DFT results

| Crystal | Symmetry | Method | Result |
|---|---|---|---|
| orthorhombic MnScGaS4 | Pnma | r²SCAN | E_above_hull 21 meV atom⁻¹; E_coh 4.52 eV per atom; density ρ 3.43 g/cm^3 |
| cubic Li4PbCu3F12 | Im-3 | r²SCAN+U | E_above_hull 0.0 meV atom⁻¹; density ρ 5.26 g/cm^3; formation energy with SOC -2.501 eV per atom |
| monoclinic Tl3BS4 | C2 | r²SCAN+rVV10 | E_above_hull 66 meV atom⁻¹; E_coh 3.59 eV per atom; density ρ 6.30 g/cm^3; formation energy with SOC -0.339 eV per atom |
| monoclinic Mg2Hg2RuO6 | C2/m | r²SCAN | E_above_hull 44 meV atom⁻¹; E_coh 4.03 eV per atom; density ρ 7.19 g/cm^3; formation energy with SOC -1.517 eV per atom |
| monoclinic C15H21BrO | P21 | r²SCAN+rVV10 | E_above_hull 145 meV atom⁻¹; E_coh 4.56 eV per atom; density ρ 1.57 g/cm^3 |
| tetragonal B2AsP | I-42d | r²SCAN | E_above_hull 17 meV atom⁻¹; E_coh 4.95 eV per atom; density ρ 4.19 g/cm^3 |
| triclinic Li2OsO4 | P-1 | r²SCAN | E_above_hull 8 meV atom⁻¹; E_coh 4.86 eV per atom; density ρ 6.08 g/cm^3; formation energy with SOC -1.632 eV per atom |
| rhombohedral FrK(ClO4)2 | R-3m | r²SCAN | E_above_hull 22 meV atom⁻¹; density ρ 3.60 g/cm^3; formation energy with SOC -0.731 eV per atom |
| trigonal AcMnIO6 | P312 | r²SCAN | E_above_hull 153 meV atom⁻¹; E_coh 4.56 eV per atom; density ρ 6.33 g/cm^3; formation energy with SOC -1.760 eV per atom |
| orthorhombic Sr2BiSbSe5 | Cmc21 | r²SCAN+rVV10 | E_above_hull 89 meV atom⁻¹; E_coh 3.71 eV per atom; density ρ 5.74 g/cm^3; formation energy with SOC -1.150 eV per atom |
| monoclinic K3Y2BiS6 | C2/m | r²SCAN+rVV10 | E_above_hull 0.0 meV atom⁻¹; E_coh 4.50 eV per atom; density ρ 3.72 g/cm^3; formation energy with SOC -1.760 eV per atom |
| monoclinic YBiCl6 | C2 | r²SCAN+rVV10 | E_above_hull 26 meV atom⁻¹; E_coh 3.79 eV per atom; density ρ 3.48 g/cm^3; formation energy with SOC -1.885 eV per atom |